| Compound | Space group | Method | Result |
|---|---|---|---|
| La₂GeSi₂ | No. 63 | r2SCAN | unscreened plasma frequency 3.33 eV; root mean square (RMS) electron velocity on the Fermi surface 4.66 ×10⁵ m/s; product of electrical resistivity ρ and carrier mean free path λ 22.7 ×10⁻¹⁶ Ω m²; smallest intraband plasma frequency 2.11 eV; largest intraband plasma frequency 3.88 eV; best-axis ρλ 17.6 ×10⁻¹⁶ Ω m² |
| Mg7Al10 | R-3m | r2SCAN | unscreened plasma frequency 5.18 eV; root mean square (RMS) electron velocity on the Fermi surface 7.49 ×10⁵ m/s; product of electrical resistivity ρ and carrier mean free path λ 14.7 ×10⁻¹⁶ Ω m²; smallest intraband plasma frequency 4.50 eV; largest intraband plasma frequency 5.48 eV; best-axis ρλ 13.5 ×10⁻¹⁶ Ω m² |
| HfNb2Pd9 | I4/mmm | r2SCAN | unscreened plasma frequency 4.07 eV; root mean square (RMS) electron velocity on the Fermi surface 5.26 ×10⁵ m/s; product of electrical resistivity ρ and carrier mean free path λ 16.8 ×10⁻¹⁶ Ω m²; smallest intraband plasma frequency 2.68 eV; largest intraband plasma frequency 4.61 eV; best-axis ρλ 13.0 ×10⁻¹⁶ Ω m² |
| SrPtZn2 | R3m | r2SCAN | unscreened plasma frequency 5.30 eV; root mean square (RMS) electron velocity on the Fermi surface 7.21 ×10⁵ m/s; product of electrical resistivity ρ and carrier mean free path λ 14.1 ×10⁻¹⁶ Ω m²; smallest intraband plasma frequency 3.15 eV; largest intraband plasma frequency 6.10 eV; best-axis ρλ 11.3 ×10⁻¹⁶ Ω m² |
| La3Pd7Ga4 | C2/m | r2SCAN | unscreened plasma frequency 3.26 eV; root mean square (RMS) electron velocity on the Fermi surface 4.15 ×10⁵ m/s; product of electrical resistivity ρ and carrier mean free path λ 20.6 ×10⁻¹⁶ Ω m²; smallest intraband plasma frequency 2.45 eV; largest intraband plasma frequency 4.03 eV; best-axis ρλ 14.3 ×10⁻¹⁶ Ω m² |
| Pd3Se4 | R-3m | r2SCAN+rVV10 | unscreened plasma frequency 4.61 eV; root mean square (RMS) electron velocity on the Fermi surface 6.75 ×10⁵ m/s; product of electrical resistivity ρ and carrier mean free path λ 16.1 ×10⁻¹⁶ Ω m²; smallest intraband plasma frequency 3.43 eV; largest intraband plasma frequency 5.10 eV; best-axis ρλ 13.2 ×10⁻¹⁶ Ω m² |
| Y4In2O | P21/m | r2SCAN | unscreened plasma frequency 1.68 eV; root mean square (RMS) electron velocity on the Fermi surface 2.98 ×10⁵ m/s; product of electrical resistivity ρ and carrier mean free path λ 54.7 ×10⁻¹⁶ Ω m²; smallest intraband plasma frequency 1.22 eV; largest intraband plasma frequency 2.18 eV; best-axis ρλ 35.1 ×10⁻¹⁶ Ω m² |
| TiCaAs₂ | No. 166 | r2SCAN | unscreened plasma frequency 2.59 eV; root mean square (RMS) electron velocity on the Fermi surface 5.24 ×10⁵ m/s; product of electrical resistivity ρ and carrier mean free path λ 39.5 ×10⁻¹⁶ Ω m²; smallest intraband plasma frequency 2.16 eV; largest intraband plasma frequency 2.78 eV; best-axis ρλ 34.8 ×10⁻¹⁶ Ω m² |
| InCo₂Np₂ | No. 127 | r2SCAN | unscreened plasma frequency 2.77 eV; root mean square (RMS) electron velocity on the Fermi surface 2.34 ×10⁵ m/s; product of electrical resistivity ρ and carrier mean free path λ 18.6 ×10⁻¹⁶ Ω m²; smallest intraband plasma frequency 2.65 eV; largest intraband plasma frequency 3.01 eV; best-axis ρλ 17.8 ×10⁻¹⁶ Ω m² |
| Ca3NiGa2 | Pnma | r2SCAN | unscreened plasma frequency 2.79 eV; root mean square (RMS) electron velocity on the Fermi surface 3.20 ×10⁵ m/s; product of electrical resistivity ρ and carrier mean free path λ 22.3 ×10⁻¹⁶ Ω m²; smallest intraband plasma frequency 1.64 eV; largest intraband plasma frequency 4.17 eV; best-axis ρλ 10.8 ×10⁻¹⁶ Ω m² |
| Pt₂IrMg₄ | No. 166 | r2SCAN | unscreened plasma frequency 4.30 eV; root mean square (RMS) electron velocity on the Fermi surface 6.93 ×10⁵ m/s; product of electrical resistivity ρ and carrier mean free path λ 19.4 ×10⁻¹⁶ Ω m²; smallest intraband plasma frequency 4.23 eV; largest intraband plasma frequency 4.33 eV; best-axis ρλ 19.2 ×10⁻¹⁶ Ω m² |
| Zn₁₂Au₇Sr₂ | No. 174 | r2SCAN | unscreened plasma frequency 4.48 eV; root mean square (RMS) electron velocity on the Fermi surface 6.63 ×10⁵ m/s; product of electrical resistivity ρ and carrier mean free path λ 17.9 ×10⁻¹⁶ Ω m²; smallest intraband plasma frequency 3.84 eV; largest intraband plasma frequency 5.55 eV; best-axis ρλ 11.7 ×10⁻¹⁶ Ω m² |
| LaMgIr4 | F-43m | r2SCAN | unscreened plasma frequency 3.17 eV; root mean square (RMS) electron velocity on the Fermi surface 2.50 ×10⁵ m/s; product of electrical resistivity ρ and carrier mean free path λ 13.3 ×10⁻¹⁶ Ω m² |
| ScYLa₂S₄ | No. 10 | r2SCAN | unscreened plasma frequency 5.05 eV; root mean square (RMS) electron velocity on the Fermi surface 6.90 ×10⁵ m/s; product of electrical resistivity ρ and carrier mean free path λ 14.0 ×10⁻¹⁶ Ω m²; smallest intraband plasma frequency 4.93 eV; largest intraband plasma frequency 5.24 eV; best-axis ρλ 12.9 ×10⁻¹⁶ Ω m² |
| FeVB₃ | No. 63 | r2SCAN | unscreened plasma frequency 3.26 eV; root mean square (RMS) electron velocity on the Fermi surface 2.99 ×10⁵ m/s; product of electrical resistivity ρ and carrier mean free path λ 15.0 ×10⁻¹⁶ Ω m²; smallest intraband plasma frequency 2.18 eV; largest intraband plasma frequency 3.70 eV; best-axis ρλ 11.4 ×10⁻¹⁶ Ω m² |
| V₅Si₂P | No. 140 | r2SCAN | unscreened plasma frequency 3.85 eV; root mean square (RMS) electron velocity on the Fermi surface 3.14 ×10⁵ m/s; product of electrical resistivity ρ and carrier mean free path λ 10.9 ×10⁻¹⁶ Ω m²; smallest intraband plasma frequency 3.82 eV; largest intraband plasma frequency 3.86 eV; best-axis ρλ 10.6 ×10⁻¹⁶ Ω m² |
| Pt₃RuNb₄ | No. 47 | r2SCAN | unscreened plasma frequency 6.35 eV; root mean square (RMS) electron velocity on the Fermi surface 5.85 ×10⁵ m/s; product of electrical resistivity ρ and carrier mean free path λ 7.62 ×10⁻¹⁶ Ω m²; smallest intraband plasma frequency 5.70 eV; largest intraband plasma frequency 6.72 eV; best-axis ρλ 6.96 ×10⁻¹⁶ Ω m² |
| Ga₂MgLa | No. 62 | r2SCAN | unscreened plasma frequency 3.31 eV; root mean square (RMS) electron velocity on the Fermi surface 4.89 ×10⁵ m/s; product of electrical resistivity ρ and carrier mean free path λ 23.7 ×10⁻¹⁶ Ω m²; smallest intraband plasma frequency 2.40 eV; largest intraband plasma frequency 3.73 eV; best-axis ρλ 19.5 ×10⁻¹⁶ Ω m² |
| TaSr₃P₄ | No. 62 | r2SCAN+rVV10 | unscreened plasma frequency 1.36 eV; root mean square (RMS) electron velocity on the Fermi surface 4.38 ×10⁵ m/s; product of electrical resistivity ρ and carrier mean free path λ 126 ×10⁻¹⁶ Ω m²; smallest intraband plasma frequency 0.22 eV; largest intraband plasma frequency 2.32 eV; best-axis ρλ 43.8 ×10⁻¹⁶ Ω m² |
| FeMoTi₂ | No. 51 | r2SCAN | unscreened plasma frequency 4.25 eV; root mean square (RMS) electron velocity on the Fermi surface 3.24 ×10⁵ m/s; product of electrical resistivity ρ and carrier mean free path λ 9.98 ×10⁻¹⁶ Ω m²; smallest intraband plasma frequency 1.65 eV; largest intraband plasma frequency 5.96 eV; best-axis ρλ 5.31 ×10⁻¹⁶ Ω m² |
| Co₆Y₁₂Ca | No. 204 | r2SCAN | unscreened plasma frequency 1.44 eV; root mean square (RMS) electron velocity on the Fermi surface 1.81 ×10⁵ m/s; product of electrical resistivity ρ and carrier mean free path λ 46.2 ×10⁻¹⁶ Ω m²; degree of transport spin polarisation 19 % |
| Pt₂Pd₅Ni₂ | No. 12 | r2SCAN | unscreened plasma frequency 4.52 eV; root mean square (RMS) electron velocity on the Fermi surface 3.17 ×10⁵ m/s; product of electrical resistivity ρ and carrier mean free path λ 9.87 ×10⁻¹⁶ Ω m²; smallest intraband plasma frequency 4.10 eV; largest intraband plasma frequency 4.96 eV; best-axis ρλ 8.90 ×10⁻¹⁶ Ω m² |
| PdRhZrSc | No. 216 | r2SCAN | unscreened plasma frequency 5.46 eV; root mean square (RMS) electron velocity on the Fermi surface 5.13 ×10⁵ m/s; product of electrical resistivity ρ and carrier mean free path λ 8.73 ×10⁻¹⁶ Ω m² |
| GaVHfN | No. 164 | r2SCAN | unscreened plasma frequency 3.06 eV; root mean square (RMS) electron velocity on the Fermi surface 3.83 ×10⁵ m/s; product of electrical resistivity ρ and carrier mean free path λ 24.3 ×10⁻¹⁶ Ω m²; smallest intraband plasma frequency 0.28 eV; largest intraband plasma frequency 3.74 eV; best-axis ρλ 16.2 ×10⁻¹⁶ Ω m² |